Computed values

K2ZrSi3O9 [No. 176], H interstitial, at the defect's most favorable μ limit
functional: r2SCAN with HSE06 band edges
formation energy at the VBM for charge state +1: -2.11 eV
formation energy at the VBM for charge state 0: 3.33 eV
formation energy at the VBM for charge state -1: 6.80 eV

K4ZnAs2 [No. 166], Al-for-Zn substitution, at the defect's most favorable μ limit
functional: r2SCAN+rVV10 with HSE06 band edges
remark: further charges may be stable
formation energy at the VBM for charge state +1: -0.14 eV
formation energy at the VBM for charge state -1: 2.73 eV

IrTe6Br3 [No. 167], Se-for-Br substitution, atomic chemical potentials pinned by the products of host decomposition
functional: r2SCAN+rVV10 with HSE06 band edges
remark: further charges may be stable
formation energy at the VBM for charge state 0: 0.64 eV
formation energy at the VBM for charge state -1: 1.19 eV

WO2Cl2 [Pmc21], F on O's site, site 2a at 0 0.49 0.48, in equilibrium with the phases into which the crystal would decompose
functional: r2SCAN+rVV10 with HSE06 band edges
remark: further charges may be stable; Its formation energy is below zero at every Fermi level, so either the crystal takes up this defect in bulk, or a competing phase that would limit it isn't listed
formation energy at the VBM for charge state +1: -2.38 eV
formation energy at the VBM for charge state -2: 6.59 eV

InGa7O12 [No. 2], Sn-for-In substitution, at the defect's most favorable μ limit
functional: r2SCAN with HSE06 band edges
formation energy at the VBM for charge state +1: -3.12 eV
formation energy at the VBM for charge state 0: 0.79 eV

zinc-blende GeSi, La-for-Si substitution, at the defect's most favorable μ limit
functional: r2SCAN with HSE06 band edges
formation energy at the VBM for charge state 0: 3.94 eV
formation energy at the VBM for charge state -1: 4.63 eV
formation energy at the VBM for charge state -2: 6.20 eV

BiSnBS4 [P21], Zr on Bi's site, in the growth that favours it most
functional: r2SCAN+rVV10 with HSE06 band edges
formation energy at the VBM for charge state +1: 0.39 eV
formation energy at the VBM for charge state -1: 3.40 eV
formation energy at the VBM for charge state -2: 5.37 eV
formation energy at the VBM for charge state -3: 7.42 eV

antiperovskite Mg3BiN, C-for-N substitution, at the defect's most favorable μ limit
functional: r2SCAN with HSE06 band edges
formation energy at the VBM for charge state 0: 1.35 eV
formation energy at the VBM for charge state -1: 1.41 eV

matlockite-type neodymium oxychloride, C-for-O substitution, at the defect's most favorable μ limit
functional: r2SCAN with HSE06 band edges
remark: further charges may be stable
formation energy at the VBM for charge state -2: 11.08 eV

C3H4BN2Cl3 [No. 2], F-for-Cl substitution, 2i site at (0.29, 0.65, 0.2), in equilibrium with the host's decomposition products
functional: r2SCAN+rVV10 with HSE06 band edges
formation energy at the VBM for charge state 0: 0.17 eV

1:2 ordered perovskite barium magnesium niobate, Mg monovacancy, at the defect's most favorable μ limit
functional: r2SCAN with HSE06 band edges
remark: further charges may be stable
formation energy at the VBM for charge state +1: 2.59 eV
formation energy at the VBM for charge state -2: 5.59 eV

wurtzite gallium nitride, La-for-Ga substitution, at the defect's most favorable μ limit
functional: r2SCAN with HSE06 band edges
formation energy at the VBM for charge state +1: 2.15 eV
formation energy at the VBM for charge state 0: 2.49 eV

Cu2HfTe2S [C2/m], F on S's site, in the growth that favours it most
functional: r2SCAN with HSE06 band edges
formation energy at the VBM for charge state +1: 1.20 eV
formation energy at the VBM for charge state 0: 1.57 eV

bixbyite In2O3 [Ia-3], Be on In's site, site 24d at 0.28 0 0.25, in the growth that favours it most
functional: r2SCAN with HSE06 band edges
formation energy at the VBM for charge state +3: 0.78 eV
formation energy at the VBM for charge state +2: 1.23 eV
formation energy at the VBM for charge state +1: 2.10 eV
formation energy at the VBM for charge state 0: 3.45 eV
formation energy at the VBM for charge state -1: 4.82 eV

CsSmSiS4 [No. 19], Si monovacancy, at the defect's most favorable μ limit
functional: r2SCAN+rVV10 with HSE06 band edges
formation energy at the VBM for charge state +2: -0.77 eV
formation energy at the VBM for charge state +1: 0.59 eV
formation energy at the VBM for charge state 0: 1.55 eV
formation energy at the VBM for charge state -1: 4.02 eV
formation energy at the VBM for charge state -2: 6.03 eV
formation energy at the VBM for charge state -3: 9.61 eV

titanium dioxide-II, C-for-O substitution, at the defect's most favorable μ limit
functional: r2SCAN with HSE06 band edges
remark: further charges may be stable
formation energy at the VBM for charge state +4: -7.47 eV
formation energy at the VBM for charge state +3: -4.44 eV
formation energy at the VBM for charge state +1: 1.28 eV
formation energy at the VBM for charge state 0: 3.98 eV
formation energy at the VBM for charge state -1: 7.04 eV

stillwellite-type lanthanum borogermanate [No. 144], Ge antisite on the La site, at the defect's most favorable μ limit
functional: r2SCAN with HSE06 band edges
formation energy at the VBM for charge state +1: 1.42 eV
formation energy at the VBM for charge state 0: 3.64 eV
formation energy at the VBM for charge state -1: 5.43 eV

alpha-quartz silica, Cu interstitial, at the defect's most favorable μ limit
functional: r2SCAN with HSE06 band edges
formation energy at the VBM for charge state +2: -2.94 eV
formation energy at the VBM for charge state +1: -1.60 eV
formation energy at the VBM for charge state 0: 4.72 eV
formation energy at the VBM for charge state -1: 10.52 eV

monoclinic gallium(III) oxide, Zr-for-Ga substitution, 4i site, fractional coordinates 0.34, 0, 0.19, growth regime where this defect forms most readily
functional: r2SCAN with HSE06 band edges
remark: further charges may be stable
formation energy at the VBM for charge state +1: -2.54 eV
formation energy at the VBM for charge state 0: 1.61 eV

strontium thioaluminate [No. 70], Cl-for-S substitution, Wyck. 32h, x/a = 0.0, y/b = 0.25, z/c = 0.67, allowed chemical potentials that minimize the defect's E_f
functional: r2SCAN with HSE06 band edges
formation energy at the VBM for charge state +1: -1.80 eV
formation energy at the VBM for charge state 0: 2.05 eV
formation energy at the VBM for charge state -1: 5.64 eV
formation energy at the VBM for charge state -2: 10.22 eV
formation energy at the VBM for charge state -3: 15.21 eV

perovskite calcium titanate [No. 62], Ca self-interstitial, at the defect's most favorable μ limit
functional: r2SCAN with HSE06 band edges
remark: By its imaginary polar vibration the perfect crystal would distort at 0 K, and these numbers are for the undistorted form
formation energy at the VBM for charge state +2: -3.15 eV
formation energy at the VBM for charge state 0: 4.69 eV

AgBi2InS5 [Cmc21], S vacancy, site 4a at 0 0.43 0.93, in the growth that favours it most
functional: r2SCAN with HSE06 band edges
formation energy at the VBM for charge state +2: -0.88 eV
formation energy at the VBM for charge state 0: 0.74 eV
formation energy at the VBM for charge state -1: 2.28 eV
formation energy at the VBM for charge state -2: 3.58 eV

HgZn2S3 [No. 43], S antisite on the Zn site, Wyck. 8a, frac. coords. 0 0 1.0, most defect-favoring growth limit
functional: r2SCAN with HSE06 band edges
formation energy at the VBM for charge state +2: 0.63 eV
formation energy at the VBM for charge state +1: 1.09 eV
formation energy at the VBM for charge state 0: 2.02 eV
formation energy at the VBM for charge state -1: 3.63 eV
formation energy at the VBM for charge state -2: 5.26 eV

ZrSnF6 [P2/c], interstitial F, in the growth that favours it most
functional: r2SCAN+rVV10 with HSE06 band edges
formation energy at the VBM for charge state +1: 0.00 eV
formation energy at the VBM for charge state 0: 2.46 eV
formation energy at the VBM for charge state -1: 3.57 eV

Zn2Si2SbAs3 [No. 5], Sb antisite on the As site, growth environment most conducive to this defect, lattice site 4c (0.25, 0.27, 0.74)
functional: r2SCAN with HSE06 band edges
formation energy at the VBM for charge state 0: 0.20 eV

zinc tetraphosphide [No. 92], O-for-P substitution, 8b (0.01 0.9 0.13), allowed μ_i giving the lowest defect E_form
functional: r2SCAN with HSE06 band edges
remark: further charges may be stable
formation energy at the VBM for charge state +1: 0.67 eV
formation energy at the VBM for charge state -1: 2.27 eV

chalcopyrite InGaAs2, Ni-for-Ga substitution, at the defect's most favorable μ limit
functional: r2SCAN+rVV10 with HSE06 band edges
formation energy at the VBM for charge state +2: 2.02 eV
formation energy at the VBM for charge state +1: 1.44 eV
formation energy at the VBM for charge state 0: 1.42 eV
formation energy at the VBM for charge state -1: 1.85 eV
formation energy at the VBM for charge state -2: 3.04 eV

Ba4B2ON4 [No. 64], B monovacancy, at the defect's most favorable μ limit
functional: r2SCAN with HSE06 band edges
formation energy at the VBM for charge state +3: -3.00 eV
formation energy at the VBM for charge state +2: -2.77 eV
formation energy at the VBM for charge state +1: -1.34 eV
formation energy at the VBM for charge state 0: 1.32 eV
formation energy at the VBM for charge state -1: 4.28 eV
formation energy at the VBM for charge state -2: 7.63 eV

beta-SnSe [Cmcm], Se vacancy, in the growth that favours it most
functional: r2SCAN+rVV10 with HSE06 band edges
remark: further charges may be stable; By its imaginary polar vibration the perfect crystal would distort at 0 K, and these numbers are for the undistorted form
formation energy at the VBM for charge state +1: 1.23 eV
formation energy at the VBM for charge state 0: 1.26 eV

InGa2As3 [No. 9], O-for-As substitution, Wyck. 4a, frac. coords. 0.36 0.41 0.11, most defect-favoring growth limit
functional: r2SCAN+rVV10 with HSE06 band edges
formation energy at the VBM for charge state +1: 1.35 eV
formation energy at the VBM for charge state 0: 2.11 eV
formation energy at the VBM for charge state -1: 2.67 eV

calcium scandate [No. 63], F-for-O substitution, growth environment most conducive to this defect, lattice site 4c (0, 0.45, 0.25)
functional: r2SCAN with HSE06 band edges
remark: further charges may be stable
formation energy at the VBM for charge state +1: -4.08 eV

Ca2HfZrO6 [No. 14], Zr monovacancy, at the defect's most favorable μ limit
functional: r2SCAN with HSE06 band edges
formation energy at the VBM for charge state -3: 12.32 eV
formation energy at the VBM for charge state -4: 14.20 eV